First-principles data

We ran r²SCAN on Be3SeTe2 [Cc] and found that its ΔEf is -0.60 eV per atom.
When YRuZn4 [F-43m] is calculated with rVV10, the ΔEf is -0.29 eV per atom.
We ran r2SCAN+rVV10 on C12H14CuN4O5 [C2] and found that its ΔEf is -0.37 eV per atom.
We ran LDA on Mg2AgGaSe2S2 [Fmm2] and found that its ΔEf is -0.93 eV per atom.
When rhombohedral CsGeI3 is calculated with B3LYP (remark: it relaxed far from the starting structure), the ΔEf is -0.95 eV per atom.
When yavapaiite-type BaGeP2O8 [C2/m] is calculated with HSE06, the ΔEf is -2.53 eV per atom.
When NiPd11Tl4H3 [P4mm] is calculated with r²SCAN, the ΔEf is -0.23 eV per atom.
We ran WC on Ba4AsTe3 [Pm-3m] and found that its ΔEf is -1.49 eV per atom.